{"compound": "α-quartz SiO2", "space_group": "P3_221", "system": "gallium-zirconium pair (Ga_Si–Zr_Si)", "method": "PBE0", "remark": "the host may rearrange around Ga_Si–Zr_Si(+1)", "binding energy (positive if they attract) (Ga_Si(+1) + Zr_Si(0) → Ga_Si–Zr_Si(+1)) [eV]": 0.29}
{"compound": "BN", "space_group": "F-43m", "system": "carbon-sulfur pair (C_B–S_N)", "method": "HSE06", "remark": "C_B–S_N(-2) can rearrange into a lower defect; C_B–S_N(-2) has rearranged away from the named sites; C_B–S_N can rearrange into a lower defect", "binding energy (positive if they attract) (C_B(-1) + S_N(+1) + 2 e⁻ → C_B–S_N(-2)) [eV]": 1.88}
{"compound": "HfO2", "space_group": "Pca21", "system": "Y on Hf's site next to a vacancy of O", "method": "HSE06", "binding energy (positive if they attract) (Fermi level at mid-gap) [eV]": 0.74, "binding energy (positive if they attract) (between neutral defects) [eV]": 3.88}
{"compound": "wurtzite GaN", "space_group": "P6_3mc", "system": "aluminum-carbon pair (Al_Ga–C_N)", "method": "HSE06", "binding energy (positive if they attract) (Fermi level at mid-gap) [eV]": -0.25, "binding energy (positive if they attract) (Fermi level at the conduction band's bottom) [eV]": -0.25, "binding energy (positive if they attract) (between neutral defects) [eV]": -0.21}
{"compound": "monoclinic ZrO2", "space_group": "P2_1/c", "system": "scandium-fluorine pair (Sc_Zr–F_i)", "method": "HSE06", "remark": "Sc_Zr–F_i can rearrange into a lower defect; F_i can rearrange into a lower defect", "binding energy (positive if they attract) (Sc_Zr(-1) + F_i(-1) → Sc_Zr–F_i(-2)) [eV]": -0.08}
{"compound": "wurtzite AlN", "system": "vacancy-hydrogen pair (V_N–H_i)", "method": "HSE06", "binding energy (positive if they attract) (v_N(+1) + H_i(-1) → v_N–H_i(0)) [eV]": 1.46, "binding energy (positive if they attract) (v_N(0) + H_i(-1) → v_N–H_i(-1)) [eV]": 0.94, "binding energy (positive if they attract) (v_N(-1) + H_i(-1) → v_N–H_i(-2)) [eV]": 0.45}
{"compound": "3C-SiC", "space_group": "F-43m", "system": "aluminum-phosphorus pair (Al_Si–P_Si)", "method": "HSE06", "remark": "Al_Si(0) may not be converged", "binding energy (positive if they attract) (Fermi level at the valence band's top) [eV]": 0.26, "binding energy (positive if they attract) (between neutral defects) [eV]": 2.48}